First-principles data

formula; symmetry; functional; remark; heat of formation [eV/atom]
hexagonal Cu2ZnGe2; P6_3/mmc; DFT-r2SCAN; -; 0.10
monoclinic Yb(O2)F2; C2/m; r2SCAN+rVV10; -; -2.70
CsPd4TeSe; Amm2; DFT-r2SCAN; -; -0.50
TiAuIn2; P4/mmm; r2SCAN+rVV10; doubtful: it includes the strain energy of another functional's geometry; -0.30
Y2Zr2GeSi; P4mm; PET-OMat-S (machine-learned potential); -; -0.70
Sr3NbN3; Cmcm; DFT-PBEsol; -; -0.99
monoclinic KFeSeS; C2; r2SCAN+rVV10; -; -0.97
monoclinic AgZnAlTe3; Cm; PET-OMat-S+D3(BJ) (machine-learned potential); -; -0.29
Rb2InGaAs2O; Cm; DFT-HSE06; doubtful: it includes the strain energy of another functional's geometry; -0.86
cubic TaNbMo2; Fm-3m; DFT-r2SCAN; -; -0.16
hexagonal Mg3Au2Ag3; P-62m; DFT-r2SCAN; -; -0.32
rhombohedral LaPd4CuZn2; R-3m; DFT-r2SCAN; -; -0.56
hexagonal Zn2Cr3O8; P6_3mc; r2SCAN+U; -; -1.93
monoclinic CsRbP2F8; C2; SevenNet-l3i5+D3(BJ) (machine-learned potential); -; -2.58
NaW2O2Cl6; Imm2; r2SCAN+U+rVV10; -; -1.51
cubic strontium germanate; -; B3LYP; -; -2.29
trigonal Ag2Cr2TiSe6; P-31m; DFT-r2SCAN; doubtful: it includes the strain energy of another functional's geometry; -0.74
rhombohedral Mg4VO5; R-3m; r2SCAN+U; -; -2.87
HgSnS; Cmcm; r2SCAN+rVV10; -; -0.27
Er2LuC2; I41/amd; DFT-r2SCAN; -; -0.44
AgAl23Sn12Te12; P1; HSEsol; -; -0.13
trigonal CsRh(SO4)2; P-3; DFT-r2SCAN; -; -1.50
cubic ScZrIrAg; F-43m; r2SCAN+SOC; -; -0.59
monoclinic SrMgAmRuO6; Pc; DFT-r2SCAN; -; -2.54